At the r2SCAN+rVV10 with HSE06 band edges level, Im-3m Ta(110) on P4/nmm PbClF(001) (remark: this method failed a lab check: a barrier's change between two metals on one substrate) shows a barrier height ΦBp of 3.75 eV.
According to r2SCAN with HSE06 band edges, Ta3Ti on amorphous Al2O3 (remark: a learned potential made the glass; doubtful) has a barrier height ΦBp of 4.552 eV.
At the r2SCAN with HSE06 band edges level, Au3Ta on amorphous Al2O3 (remark: a learned potential made the glass; doubtful) shows a barrier height ΦBp of 3.847 eV.
According to r2SCAN with HSE06 band edges, crystalline W3HfC4 on a-HfSiO4, interfacial oxygen 2 nm⁻² (remark: a learned potential made the glass; doubtful) has a barrier height ΦBp of 3.388 eV.
At the r2SCAN with HSE06 band edges level, Ti3Al on amorphous Al2O3 (remark: a learned potential made the glass; doubtful) shows a barrier height ΦBp of 4.60 eV.
According to r2SCAN+rVV10 with HSE06 band edges, 1L BiOCl in contact with HfN(100) (remark: the sheet didn't stay whole; this method failed a lab check: a barrier's change between two contacts, against spectra) has a barrier height ΦBp of 4.343 eV.
At the r2SCAN with hybrid band edges level, a-InPO4 on GaN (remark: a learned potential made the glass) shows a hole tunneling barrier of 1.97 eV.
At the r2SCAN with hybrid band edges level, a-Si0.6Al0.4O1.1N0.47 on 4H-SiC (remark: a learned potential made the glass) shows a hole tunneling barrier of 1.427 eV.
According to r2SCAN with HSE06 band edges, crystalline NbTaN2 on a-HfO2, interfacial oxygen 4.5 nm⁻² (remark: a learned potential made the glass; doubtful) has a barrier height ΦBp of 3.305 eV.
At the r2SCAN with HSE06 band edges level, BiRu on a-SiO2 (remark: a learned potential made the glass; doubtful) shows a barrier height ΦBp of 5.325 eV.
At the r2SCAN with HSE06 band edges level, crystalline NbZrN2 on a-ZrO2, interfacial oxygen 4.5 nm⁻² (remark: a learned potential made the glass; doubtful) shows a barrier height ΦBp of 3.514 eV.
According to r2SCAN with dielectric-dependent hybrid r2SCAN band edges, amorphous GeO2 on Ge(001) (remark: a learned potential made the glass; this method missed its lab check) has a hole tunneling barrier of 4.69 eV and an IPE barrier Φe of 2.60 eV. When the interface of Ge with GeO2 is measured, the valence band offset is 3.8 eV (Ge's edge is the higher).
According to r2SCAN with HSE06 band edges, crystalline V3NbC4 on a-HfO2, interfacial oxygen 7 nm⁻² (remark: a learned potential made the glass; doubtful) has a barrier height ΦBp of 3.534 eV.
At the r2SCAN with hybrid band edges level, amorphous Be0.8Ca0.2O1 on 4H-SiC (remark: a learned potential made the glass) shows a hole tunneling barrier of 2.664 eV.
At the r2SCAN with hybrid band edges level, amorphous Al0.8Be0.2O1.4 on GaN (remark: a learned potential made the glass) shows a hole tunneling barrier of 1.365 eV.
At the r2SCAN with hybrid band edges level, a-La0.9Zr0.1O1.55 on GaN (remark: a learned potential made the glass) shows a hole tunneling barrier of 0.132 eV.
According to r2SCAN with HSE06 band edges, Pt3Be on a-Al2O3 (remark: a learned potential made the glass; doubtful) has a barrier height ΦBp of 3.156 eV.
According to r2SCAN with dielectric-dependent hybrid r2SCAN band edges, a-Al2O3 on InGaAs2(001) (remark: a learned potential made the glass; this method failed its lab check) has a hole tunneling barrier of 3.82 eV and an IPE barrier Φe of 3.54 eV.
At the r2SCAN with HSE06 band edges level, PbTa on a-Al2O3 (remark: a learned potential made the glass; doubtful) shows a barrier height ΦBp of 4.045 eV.
At the r2SCAN with hybrid band edges level, a-P0.6Zr0.4O2.3 on 4H-SiC (remark: a learned potential made the glass) shows a hole tunneling barrier of 2.39 eV.
At the r2SCAN with HSE06 band edges level, Be3Pt on a-ZrO2 (remark: a learned potential made the glass; doubtful) shows a barrier height ΦBp of 4.099 eV.
At the r2SCAN with hybrid band edges level, a-Ta0.6Ca0.4O1.9 on GaN (remark: a learned potential made the glass) shows a hole tunneling barrier of 1.324 eV.
At the r2SCAN with HSE06 band edges level, W3Rh on a-HfSiO4 (remark: a learned potential made the glass; doubtful) shows a barrier height ΦBp of 4.229 eV.
At the r2SCAN with HSE06 band edges level, crystalline MoWC2 on a-HfO2 (remark: a learned potential made the glass; doubtful) shows a barrier height ΦBp of 3.839 eV.
According to r2SCAN with HSE06 band edges, Cd3V on a-SiO2 (remark: a learned potential made the glass; doubtful) has a barrier height ΦBp of 5.46 eV.
At the r2SCAN with HSE06 band edges level, Ag3Os on amorphous Al2O3 (remark: a learned potential made the glass; doubtful) shows a barrier height ΦBp of 4.222 eV.
At the r2SCAN with HSE06 band edges level, crystalline IrRu on a-Al2O3, interfacial oxygen 4.5 nm⁻² (remark: a learned potential made the glass; doubtful) shows a barrier height ΦBp of 2.679 eV.
According to r2SCAN with HSE06 band edges, crystalline Mo3AlC4 on amorphous Al2O3 with 7 O/nm² between them (remark: a learned potential made the glass; doubtful) has a barrier height ΦBp of 3.845 eV.
At the r2SCAN with HSE06 band edges level, Ca3Au on a-HfO2 (remark: a learned potential made the glass; doubtful) shows a barrier height ΦBp of 4.60 eV.
At the r2SCAN with hybrid band edges level, a-P0.7Hf0.3O2.35 on GaN (remark: a learned potential made the glass) shows a hole tunneling barrier of 1.81 eV.
According to r2SCAN with HSE06 band edges, crystalline Pt on amorphous ZrO2 with 7 O/nm² between them (remark: a learned potential made the glass; doubtful) has a barrier height ΦBp of 1.246 eV.
At the r2SCAN with HSE06 band edges level, CoPt on a-HfSiO4 (remark: a learned potential made the glass; doubtful) shows a barrier height ΦBp of 3.88 eV.